r2SCAN+rVV10 with HSE06 band edges gives a MAX-phase Zr₂InN(0001) contact on rhombohedral Ga₂O₃(0001) (remark: this method failed a lab check: a barrier's change between two metals on one substrate) an electron barrier of 0.553 eV and a hole barrier of 4.08 eV.
r2SCAN+rVV10 with HSE06 band edges gives an orthorhombic Ni₂Si(001) contact on α-Bi₂Ti₄O₁₁(100) (remark: this method failed a lab check: a barrier's change between two metals on one substrate) an electron barrier of 0.35 eV and a hole barrier of 3.21 eV.
r2SCAN+rVV10 with HSE06 band edges predicts that P6/mmm LaCu2(10-11) on R-3m SmSI(0001) (remark: this method failed a lab check: a barrier's change between two metals on one substrate; 4f levels left out) has an electron barrier of 0.332 eV and a hole barrier of 2.84 eV.
r2SCAN with HSE06 band edges gives the InAs(100)–Ru interface (remark: this method failed a lab check: a barrier's change between two contacts on one III–V crystal; this method failed a lab check: a barrier's change between two nitrides or other such compounds on Si or Ge) an electron barrier of -0.328 eV and a hole barrier of 0.577 eV.
r2SCAN+rVV10 with HSE06 band edges gives a monoclinic Ni₃Sn₄(100) contact on tetragonal CdSiAs₂(110) (remark: this method failed a lab check: a barrier's change between two metals on one substrate) an electron barrier of 0.849 eV and a hole barrier of 0.605 eV.
r2SCAN with HSE06 band edges predicts that IrGe on ZnO(0001) (remark: this method failed its lab check) has an electron barrier of 0.03 eV and a hole barrier of 2.47 eV.
r2SCAN with HSE06 band edges predicts that Nb4N5 on GaN(10-10) (remark: this method failed its lab check) has an electron barrier of 0.66 eV and a hole barrier of 2.49 eV.
r2SCAN+rVV10 with HSE06 band edges gives I4/mmm In(101) on Pna21 BiInO3(100) (remark: this method failed a lab check: a barrier's change between two metals on one substrate) an electron barrier of 1.17 eV and a hole barrier of 2.67 eV.
r2SCAN+rVV10 with HSE06 band edges predicts that Ir(111) on top of SiO₂(001) (α-cristobalite type) has an electron barrier of 3.98 eV.
r2SCAN+rVV10 with HSE06 band edges gives a 3C-Ag(111) contact on monoclinic ScTaO₄(010) (remark: this method failed a lab check: a barrier's change between two metals on one substrate) an electron barrier of 1.62 eV and a hole barrier of 4.17 eV.
r2SCAN+rVV10 with HSE06 band edges predicts that a ζ-Fe2N-type W₂C(010) contact on cubic Si(110) (remark: this method failed a lab check: a barrier's change between two metals on one substrate) has an electron barrier of 0.759 eV and a hole barrier of 0.357 eV.
r2SCAN with hybrid band edges predicts that InP covered by a-NbTaO₅ (remark: a learned potential made the glass; this method failed its lab check) has an electron barrier of 1.304 eV and a hole barrier of 2.455 eV.
r2SCAN with HSE06 band edges gives the AlGaN₂(0001)–VB interface (remark: this method failed its lab check) an electron barrier of 1.36 eV and a hole barrier of 2.83 eV.
r2SCAN with HSE06 band edges predicts that the ZnO(101̄0)–NiB interface (remark: this method failed its lab check) has an electron barrier of -0.10 eV and a hole barrier of 2.60 eV.
r2SCAN with HSE06 band edges gives the AlGaAs₂(110)–CaPb₃ interface (remark: this method failed its lab check) an electron barrier of 1.12 eV.
r2SCAN+rVV10 with HSE06 band edges gives a cubic Ir(100) contact on tetragonal Ba₂HfS₄(101) (remark: this method failed a lab check: a barrier's change between two metals on one substrate) an electron barrier of -0.21 eV and a hole barrier of 1.83 eV.
r2SCAN+rVV10 with HSE06 band edges gives an α-Co₂Si(100) contact on monoclinic As₂Te₃(201) (remark: this method failed a lab check: a barrier's change between two metals on one substrate) an electron barrier of 0.313 eV and a hole barrier of 0.353 eV.
r2SCAN+rVV10 with HSE06 band edges predicts that Ir(001) on top of ZrO2-ended cubic perovskite-type BaZrO₃(001) has an electron barrier of 2.22 eV.
r2SCAN+rVV10 with HSE06 band edges predicts that Fm-3m Ac(111) on C2/c SrAl4O7(100) (remark: this method failed a lab check: a barrier's change between two metals on one substrate) has an electron barrier of 0.999 eV and a hole barrier of 4.59 eV.
r2SCAN with HSE06 band edges predicts that the Ga₂AsP(110)–WN interface (remark: this method failed its lab check) has an electron barrier of 1.55 eV and a hole barrier of 0.25 eV.
r2SCAN+rVV10 with HSE06 band edges predicts that Ir(001) on top of rhombohedral perovskite-type LaAlO₃(112̄0) has an electron barrier of 2.01 eV.
r2SCAN with HSE06 band edges gives Be4B on 3C-SiC(001) (remark: this method failed its lab check) an electron barrier of 0.21 eV and a hole barrier of 2.01 eV.
r2SCAN with HSE06 band edges gives Re on AlGaAs2(110) (remark: this method failed a lab check: a barrier's change between two contacts on one III–V crystal; this method failed a lab check: a barrier's change between two nitrides or other such compounds on Si or Ge) an electron barrier of 0.61 eV and a hole barrier of 1.13 eV.
r2SCAN+rVV10 with HSE06 band edges predicts that Cmcm YSi(111) on R-3m Ba3V2O8(01-15) (remark: this method failed a lab check: a barrier's change between two metals on one substrate) has an electron barrier of 0.555 eV and a hole barrier of 4.79 eV.
r2SCAN with HSE06 band edges gives the AlN(0001)–RhIn interface (remark: this method failed its lab check) an electron barrier of 2.75 eV and a hole barrier of 2.86 eV.
r2SCAN with HSE06 band edges predicts that the CdSe(0001)–Cd interface (remark: this method failed a lab check: a barrier's change between two contacts on one III–V crystal; this method failed a lab check: a barrier's change between two nitrides or other such compounds on Si or Ge) has an electron barrier of -0.0890 eV and a hole barrier of 1.50 eV.
r2SCAN+rVV10 with HSE06 band edges predicts that a MgCu2-type ZrW₂(111) contact on cubic RuTe₂(111) (remark: this method failed a lab check: a barrier's change between two metals on one substrate) has an electron barrier of -0.300 eV and a hole barrier of 1.00 eV.
r2SCAN+rVV10 with HSE06 band edges predicts that Co(0001) on top of orthorhombic perovskite-type LaScO₃(100) has an electron barrier of 2.29 eV.
r2SCAN with HSE06 band edges predicts that the ZnSe(001)–ZrSi₂ interface (remark: this method failed a lab check: a barrier's change between two contacts on one III–V crystal; this method failed a lab check: a barrier's change between two nitrides or other such compounds on Si or Ge) has an electron barrier of 1.10 eV and a hole barrier of 1.19 eV.
r2SCAN+rVV10 with HSE06 band edges gives P42/mnm TaO2(100) on R-3m RbSmS2(10-14) (remark: this method failed a lab check: a barrier's change between two metals on one substrate; 4f levels left out) an electron barrier of 0.22 eV and a hole barrier of 2.87 eV.
hybrid DFT (HSE06) predicts that carbon replacing germanium at the interface between PdGe(001) and Ge(111) (1.2×10¹⁴ per cm²) (remark: another sort of site lies lower; an idealized interface; the same calculation in r2SCAN failed its lab check) has an electron barrier of 0.59 eV and a hole barrier of 0.16 eV.
r2SCAN+rVV10 with HSE06 band edges gives Pd(001) on AlN(11−20) (wurtzite structure) an electron barrier of 3.39 eV.